First-principles data

## In$_5$P$_3$Te$_3$ (space group Pmm2, orthorhombic)
r2SCAN+rVV10 results
interband absorption onset energy: 1.16 eV
solar absorptance of an opaque sample: 67 %
VLT (10 nm film): 48 %
hyperbolic bandwidth: 0.00 eV
mean interband ε″ (800–2500 nm): 0.84

## C$_{10}$H$_8$BrS$_8$ (space group C2/c, monoclinic)
r2SCAN+rVV10 results
interband absorption onset energy: 0.53 eV
solar absorptance of an opaque sample: 85 %
VLT (10 nm film): 91 %
hyperbolic bandwidth: 0.41 eV
mean interband ε″ (800–2500 nm): 2.2

## BiTeS (space group C2/m, monoclinic)
r2SCAN+rVV10 results
interband absorption onset energy: 0.57 eV
solar absorptance of an opaque sample: 56 %
VLT (10 nm film): 33 %
hyperbolic bandwidth: 0.00 eV
mean interband ε″ (800–2500 nm): 13

## SnS (tin(II) sulfide) (space group Amm2, orthorhombic)
r2SCAN+rVV10 results
interband absorption onset energy: 0.67 eV
solar absorptance of an opaque sample: 60 %
VLT (10 nm film): 24 %
hyperbolic bandwidth: 0.00 eV
mean interband ε″ (800–2500 nm): 1.9